Computed values

When jacobsite (manganous ferrite) is calculated with r2SCAN+rVV10, the magnetic moment is 5.00 μB/formula unit. When Hg2AsF6 [P21/c] is calculated with r2SCAN meta-GGA, the magnetic moment is 0.00 μB/formula unit. When Pd5Cu3 [Cmmm] is calculated with r2SCAN+rVV10, the magnetic moment is 0.00 μB/formula unit. We ran HSE06 hybrid DFT on CrIn [Fd-3m] and found that its magnetic moment is 0.00 μB/formula unit. When Na2Fe2OS2 [I4/mmm] is calculated with HSE06 hybrid DFT (remark: other calculations of this phase find no net moment), the magnetic moment is 8.00 μB/formula unit. When Sb2Po2Se [R-3m] is calculated with r2SCAN+rVV10, the magnetic moment is 0.00 μB/formula unit. We ran r2SCAN+rVV10 on C6H18FeHgN4Sb2Se5 [P-1] and found that its magnetic moment is 0.00 μB/formula unit. We ran r2SCAN+rVV10 on V3Ru2Fe2 [R-3m] (remark: doubtful) and found that its magnetic moment is 3.34 μB/formula unit. When Li3RhO4 [Cmmm] is calculated with DFT-LDA (remark: not the ground state), the magnetic moment is 1.59 μB/formula unit. We ran r2SCAN+U on CsFe2F6 [Imma] and found that its magnetic moment is 0.00 μB/formula unit. We ran r2SCANh on corundum-type divanadium trioxide (remark: in its own antiferromagnetic order) and found that its magnetic moment is 0.00 μB/formula unit. When calcium thiosilicate [Pnma] is calculated with DFT (PBEsol), the magnetic moment is 0.00 μB/formula unit. We ran r2SCAN+rVV10 on Pb2TiO6 [P2/c] and found that its magnetic moment is 0.00 μB/formula unit. We ran DFT-LDA on magnesioferrite (magnesium ferrite) (remark: not the ground state) and found that its magnetic moment is 7.75 μB/formula unit. We ran r2SCAN meta-GGA on Li4CuZn2Ge2C6 [P-3m1] and found that its magnetic moment is 0.00 μB/formula unit. We ran r2SCANh on K4Ti3S14 [C2/c] and found that its magnetic moment is 0.00 μB/formula unit. When CsMnP [P4/nmm] is calculated with r2SCAN+rVV10, the magnetic moment is 0.00 μB/formula unit. When Mn4Al3Zn [I4/mmm] is calculated with DFT (PBEsol) (remark: another spin order may be lower), the magnetic moment is 9.57 μB/formula unit. When Cs2NaCrI6 [P-3m1] is calculated with r2SCAN+rVV10, the magnetic moment is 0.00 μB/formula unit. We ran r2SCAN+rVV10 on CsLiCu2S4 [I-42m] and found that its magnetic moment is 0.00 μB/formula unit. We ran r2SCAN+rVV10 on Li3MgCd2As3 [I-4m2] and found that its magnetic moment is 0.00 μB/formula unit. When Na3V2Mn2H12 [P-4] is calculated with r2SCAN+rVV10 (remark: the magnetic order is undecided), the magnetic moment is 15.00 μB/formula unit. We ran r2SCAN+rVV10 on LiAgPuCl6 [P-31c] and found that its magnetic moment is 4.00 μB/formula unit. We ran PBEsol+U on nickel(II) niobate [C2/m] (remark: other calculations of this phase find no net moment) and found that its magnetic moment is 2.00 μB/formula unit.